With r2SCAN meta-GGA, we obtain for Sr3AsN [Pnma] a cell volume V (Z = 4) of 527.2 Å³.
Calculations on In3ScO6 [R3, #146] with GGA-PBEsol yield a cell volume V (hexagonal axes, Z = 3) of 375.0 Å³.
Calculations on B5N3P2 [Imm2, #44] with DFT-LDA yield a cell volume V (Z = 2) of 155.6 Å³.
With r2SCAN+D3(BJ), we obtain for ordered AlSe0.75S0.25 [P3m1, #156] a cell volume V of 193.0 Å³ and a number of atoms in the cell of 8.
With SG4, we obtain for YPdAu4 [F-43m, #216] a cell volume V of 444.6 Å³ and a number of formula units Z of 4.
Calculations on W3Cr [Fm-3m, #225] with r2SCAN meta-GGA yield a cell volume V of 238.4 Å³ and a number of formula units Z of 4.
With GGA-PBEsol, we obtain for K4Au2PBi [Amm2, #38] a cell volume V (Z = 2) of 500.1 Å³.
With revTPSS, we obtain for KTiHf2O6 [Amm2] a cell volume V (20 atoms) of 275.0 Å³ and a volume per atom of 13.75 Å³.
With GGA-PBEsol, we obtain for wurtzite lithium bromide a cell volume V of 98.01 Å³ and a number of atoms in the cell of 4.
Calculations on Nd3InC [Pm-3m, #221] with r2SCAN meta-GGA yield a cell volume V of 135.2 Å³, a number of formula units Z of 1 and a volume per atom of 27.04 Å³.
With PET-OMat-S (machine-learned potential), we obtain for Nb3WO8 [Cmmm] a cell volume V (24 atoms) of 297.1 Å³.
Calculations on AuCd-type MoIr with SevenNet-0 (machine-learned potential) yield a cell volume V (Z = 2) of 60.15 Å³ and a volume per atom of 15.04 Å³.
Calculations on ordered K0.8Na0.2Cl [R-3m, #166] with WC yield a cell volume V (hexagonal axes) of 870.5 Å³, a number of atoms in the cell of 30 and a volume per atom of 29.02 Å³.
Calculations on LiIrS2 [P63/mmc] with GGA-PBEsol yield a cell volume V of 132.1 Å³ and a number of formula units Z of 2.
With r2SCAN meta-GGA, we obtain for alpha-sodium hexafluoroarsenate(V) a cell volume V (hexagonal axes, 24 atoms) of 325.4 Å³.
Calculations on CaMg2Sb2 [P-3m1] with rev-vdW-DF2 yield a cell volume V (5 atoms) of 145.3 Å³ and a volume per atom of 29.05 Å³.